DFT results

We ran GGA-PBEsol on intermetallic Pt3Ti2NiAl9 in R3 and found that its unit cell volume (hexagonal axes, 45 atoms) is 735.4 Å³ and its volume per atom is 16.34 Å³.

When the bismuth zinc vanadium oxide Bi2ZnV2O9 in Cmc2_1 is calculated with r2SCAN+rVV10, the unit cell volume is 707.3 Å³ and the number of formula units Z is 4.

When the calcium iodide CaI2 in Pnma is calculated with GGA-PBEsol (remark: doubtful), the unit cell volume (Z = 4) is 482.2 Å³.

When Ga2BAs3 in Imm2 is calculated with GGA-PBE, the unit cell volume (12 atoms) is 242.6 Å³ and the volume per atom is 20.22 Å³.

When Eu3Sb5O12 in I-43m is calculated with MACE-MPA-0 (machine-learned potential), the unit cell volume (80 atoms) is 1329 Å³ and the volume per atom is 16.61 Å³.

We ran GGA-PBEsol on intermetallic Fe3Ir3Co8 in Cmmm and found that its unit cell volume is 319.2 Å³ and its number of atoms in the cell is 28.

When In6PAs3Sb2 in P3m1 is calculated with PET-MAD-S 1.6 (machine-learned potential), the unit cell volume is 360.2 Å³ and the number of atoms in the cell is 12.

We ran PET-OMat-S (machine-learned potential) on Zr3Ti2NbSn2Pb in Amm2 and found that its unit cell volume is 386.9 Å³ and its number of formula units Z is 2.

We ran GGA-PBEsol on Ti4GeN2O in Amm2 and found that its unit cell volume (16 atoms) is 176.8 Å³.

When Cd2Sn2AsP3 in C2 is calculated with WC, the unit cell volume (16 atoms) is 410.7 Å³ and the volume per atom is 25.67 Å³.

We ran r2SCAN+U on the magnesium vanadium tungsten oxide Mg2VWO6 in P2_1/c and found that its unit cell volume is 205.0 Å³ and its number of formula units Z is 2.

We ran MACE-MPA-0 (machine-learned potential) on HfZr2TiSe8 in R3m and found that its unit cell volume (hexagonal axes, 36 atoms) is 777.3 Å³.

When the sodium lithium gallium phosphide NaLi2GaP2 in I-42d is calculated with HSEsol, the unit cell volume is 427.9 Å³ and the number of formula units Z is 4.

We ran PET-OMat-S (machine-learned potential) on Co in Im-3m and found that its unit cell volume is 22.01 Å³ and its number of atoms in the cell is 2.

When Ge2Te5 in C2/m is calculated with SevenNet-l3i5 (machine-learned potential), the unit cell volume is 446.6 Å³, the number of atoms in the cell is 14 and the volume per atom is 31.90 Å³.

When A15 Nb3Sn in Pm-3n is calculated with MACE-MPA-0 (machine-learned potential), the unit cell volume is 152.1 Å³ and the number of atoms in the cell is 8.

When MnCo4Ga5 in P4/mmm is calculated with r²SCAN, the unit cell volume is 120.7 Å³, the number of formula units Z is 1 and the volume per atom is 12.07 Å³.

When the iron cobalt silicide Fe2CoSi in I4/mmm is calculated with SevenNet-0 (machine-learned potential), the unit cell volume (8 atoms) is 87.14 Å³.

When Pt2Pd2SiGe in P4mm is calculated with PET-OMat-S (machine-learned potential), the unit cell volume is 94.79 Å³ and the number of formula units Z is 1.

When In2Ga2Se3Te3 in P2/m is calculated with r2SCAN+D3(BJ), the unit cell volume (10 atoms) is 268.6 Å³ and the volume per atom is 26.86 Å³.

We ran r²SCAN on the strontium calcium zinc phosphide SrCa3Zn2P4 in Amm2 and found that its unit cell volume is 539.2 Å³, its number of atoms in the cell is 20 and its volume per atom is 26.96 Å³.

When Li2CdGeS4 in Pmn2_1 is calculated with SevenNet-l3i5 (machine-learned potential), the unit cell volume (Z = 2) is 350.6 Å³ and the volume per atom is 21.91 Å³.

We ran r2SCAN+rVV10 on the thallium silver gallium selenide TlAg2GaSe4 in I-4 and found that its unit cell volume is 424.8 Å³ and its number of formula units Z is 2.

When the aluminum gallium antimonide Al3GaSb4 in P-43m is calculated with GGA-PBEsol, the unit cell volume is 233.2 Å³, the number of atoms in the cell is 8 and the volume per atom is 29.15 Å³.